Simulation summary

According to HISS, Ir₄NiAu (P4/mmm) has a lowest optical phonon frequency at Γ (imaginary shown as negative) of 61.83 cm-1.

According to r2SCAN meta-GGA, Hf₃Zr₂Mn (Cmmm) has a ρλ along the worst axis of 29.7 ×10⁻¹⁶ Ω m².

At the r2SCAN meta-GGA level, Y₂Cu₂Al₃ (C2/m) shows a L* value of 79, a CIELAB red-green coordinate a* of 1, a CIE b* of 3 and a CIELAB chroma C* of 3.

At the r2SCAN meta-GGA level, SrPdAs (P63/mmc) shows an ε″ (interband, 0.5 eV) of 1.0, an ε″ (interband, 0.75 eV) of 5.7, an ε″ (interband, 1 eV) of 23, an ε″ (interband, 1.25 eV) of 4.5, an ε″ (interband, 1.5 eV) of 2.0 and an ε″ (interband, 2 eV) of 11.